1. ScTi9N9 (P-1, #2): r²SCAN incompressibility 259 GPa
2. titanium monophosphide(10-11) surface (P63/mmc, #194): r²SCAN γ_surf 1.6 J/m²